Calculated properties

Formula; Symmetry; Functional; Result
MgMoF6; R-3; r2SCAN+U; "elastic constant (C11) 46.0 GPa; elastic constant (C12) -12.0 GPa; elastic constant (C13) 21.6 GPa; elastic constant (C33) 87.3 GPa; elastic constant (C44) 42.0 GPa; elastic constant (C14) -20.8 GPa"
C20H18I4N4O2; P-1; r2SCAN+rVV10; "elastic constant (C11) 130 GPa; elastic constant (C12) 4.7 GPa; elastic constant (C13) 12.1 GPa; elastic constant (C22) 12.1 GPa; elastic constant (C23) 10.2 GPa; elastic constant (C33) 26.1 GPa"